DFT results

crystal  space group  case  measured  functional  remark  result
MgP<sub>2</sub>H<sub>2</sub>F<sub>10</sub>  P-1, no. 2  -  -  DFT (r2SCAN)  -  volume 11.5 Å³ per atom
K2NaBP2  Immm  -  -  a fit to the RPA's screening (on r2SCAN's bands)  -  inverse range of the screening 1.10 Å⁻¹
RhIrGa<sub>2</sub>  Fm-3m, no. 225  -  -  DFT (r2SCAN)  -  volume 13.7 Å³ per atom
Ba6Cr5Ge5O24  I41/a  -  -  r2SCAN+U  -  density 5.62 g/cm³; energy above competing phases 122 meV/atom
TbNi2Ga  Pmma  -  -  DFT (PBE)  -  energy of formation -0.56 eV per atom
W<sub>2</sub>CSi  P-6m2, no. 187  -  -  DFT (PBEsol)  without LO-TO splitting  top optical phonon 623 cm⁻¹
CsBr (caesium bromide)  Pm-3m, no. 221  at the lattice parameters of CsCl  unstrained CsBr (CsCl structure, Pm-3m): bulk modulus = 15.9 GPa (298 K, adiabatic)  DFT-LDA  -  bulk modulus 39 GPa
GePH  P2<sub>1</sub>3, no. 198  -  -  DFT (r2SCAN)  -  energy of formation 0.07 eV per atom
Bi<sub>2</sub>UO<sub>6</sub> (bismuth uranate)  P-3m1, no. 164  -  -  r2SCAN+rVV10  -  calculated least direct gap 1.97 eV
FeAl<sub>2</sub>VO<sub>6</sub>  R3, no. 146  -  -  DFT (r2SCAN)  -  energy of formation -2.69 eV per atom
BiSb<sub>3</sub>Cl<sub>2</sub>  Pnma, no. 62  -  -  HSEsol  -  energy of formation -0.40 eV per atom
WTiN  Pmn21  -  -  PET-OMat-S (machine-learned potential)  -  shear modulus (Hill average) 126.8 GPa; Young's modulus (Hill average) 327.0 GPa; Poisson's ratio (Hill average) 0.290; longitudinal speed of sound in a polycrystal 6.194 km/s; transverse speed of sound in a polycrystal 3.370 km/s; elastic Debye temperature 486.4 K
YCdPb  I4/mmm, no. 139  -  -  DFT (PBEsol)  -  resistivity at 300 K of a square wire 8 nm wide 37.0 μΩ cm
PaRhZn  P-6m2, no. 187  -  -  DFT (r2SCAN)  -  density 12.06 g/cm³; cohesive energy 4.89 eV/atom; states at Fermi level 0.637 per eV per atom
Ca<sub>2</sub>Mn<sub>5</sub>Ga<sub>3</sub>  I4/mmm, no. 139  -  -  DFT (r2SCAN)  -  energy above competing phases 3 meV/atom; states at Fermi level 0.45 per eV per atom
LiRhO2  Cmc21  no spin  -  r2SCAN+U+rVV10  -  volume 9.5 Å³ per atom